First-principles data

NbCr [Pm-3m] by DFT (r2SCAN) -> mean linear thermal expansion coefficient at 300 K 6.856 10⁻⁶/K, mean Grüneisen parameter at 300 K 1.679, heat capacity at constant pressure at 300 K 47.56 J/(mol K), entropy at 298.15 K 56.28 J/(mol K)
IrRhRuMo [Pmmm] by DFT (r2SCAN) -> energy above hull 73 meV/atom, cohesive energy 6.33 eV/atom, states at Fermi level 0.56 per eV per atom, unenhanced Sommerfeld coefficient 5.24 mJ/(mol K²), density 14.45 g/cm³, formation energy with spin-orbit coupling -0.212 eV/atom
Pt<sub>4</sub>VSi<sub>5</sub> [P3m1] by PBEsol+DMFT -> electronic heat capacity coefficient γ 9.93 mJ/(mol K²)
GaIr<sub>3</sub>La<sub>6</sub> [P2<sub>1</sub>/m] by DFT (r2SCAN) -> energy above hull 25 meV/atom, cohesive energy 5.48 eV/atom, states at Fermi level 0.60 per eV per atom, unenhanced Sommerfeld coefficient 14.1 mJ/(mol K²), density 8.20 g/cm³, formation energy with spin-orbit coupling -0.672 eV/atom
InPt<sub>6</sub>Pd [P4/mmm] by DFT (r2SCAN) -> energy above hull 13 meV/atom, cohesive energy 5.30 eV/atom, states at Fermi level 1.07 per eV per atom, unenhanced Sommerfeld coefficient 20.24 mJ/(mol K²), density 18.44 g/cm³, formation energy with spin-orbit coupling -0.206 eV/atom
Hf<sub>3</sub>CN<sub>2</sub> [P-3m1] by DFT (r2SCAN) -> energy above hull 18 meV/atom, cohesive energy 7.71 eV/atom, states at Fermi level 0.26 per eV per atom, unenhanced Sommerfeld coefficient 3.66 mJ/(mol K²), density 13.37 g/cm³, formation energy with spin-orbit coupling -1.662 eV/atom
MoZrN [P4/nmm] by r2SCAN, quasi-harmonic to first order, at constant pressure, with the electrons' part, if any -> heat capacity at constant pressure at 300 K by r2SCAN 63.3 J/(mol K)
V<sub>3</sub>B<sub>2</sub> [P4/mbm] by r2SCAN, harmonic -> vibrational entropy at 298 K by r2SCAN 67.5 J/(mol K), highest phonon at Γ without the LO shift by r2SCAN 772 cm⁻¹, most imaginary phonon (negative, or 0 if there is none) by r2SCAN 0 cm⁻¹, lowest optical phonon at Γ (negative if imaginary) by r2SCAN 239 cm⁻¹, mean phonon frequency by r2SCAN 421 cm⁻¹, zero-point energy by r2SCAN 78.3 meV per atom
Zr3Ta [Pmmn] by DFT (r2SCAN) -> energy above hull 126 meV/atom, cohesive energy 6.13 eV/atom, states at Fermi level 0.86 per eV per atom, unenhanced Sommerfeld coefficient 8.12 mJ/(mol K²), density 8.67 g/cm³, formation energy with spin-orbit coupling 0.122 eV/atom
Cu<sub>2</sub>BaS<sub>3</sub> [Immm] by DFT (r2SCAN) -> energy above hull 54 meV/atom, cohesive energy 4.07 eV/atom, states at Fermi level 0.49 per eV per atom, unenhanced Sommerfeld coefficient 6.84 mJ/(mol K²), density 4.93 g/cm³
monoclinic AlGaO<sub>3</sub> by r2SCAN, harmonic, at constant volume -> harmonic heat capacity at 298 K by r2SCAN 85.0 J/(mol K)
ZnAuPd<sub>6</sub> [C2/m] by DFT (r2SCAN) -> energy above hull 2 meV/atom, cohesive energy 3.90 eV/atom, states at Fermi level 0.93 per eV per atom, unenhanced Sommerfeld coefficient 17.60 mJ/(mol K²), density 12.43 g/cm³, formation energy with spin-orbit coupling -0.213 eV/atom